Computed values

According to r²SCAN, Ca2SeS in R-3m has a hole effective mass in the Fröhlich model of 0.65 m_0 and an electron effective mass in the Fröhlich model of 0.46 m_0.
At the r²SCAN level, α-gallium oxide shows a hole effective mass in the Fröhlich model of 2.1 m_0 and an electron effective mass in the Fröhlich model of 0.26 m_0.
According to r²SCAN, In4AsP3 in Amm2 has a hole effective mass in the Fröhlich model of 0.44 m_0 and an electron effective mass in the Fröhlich model of 0.062 m_0.